Formula; Symmetry; Functional; Result
RbBe2F5; P4132, cubic; r²SCAN; "volume of the conventional unit cell (Z = 4) 456.3 Å³; volume per atom 14.26 Å³"
Cs2KGdI6; P21/c, monoclinic; PBE; unit cell volume (Z = 2) 1039 Å³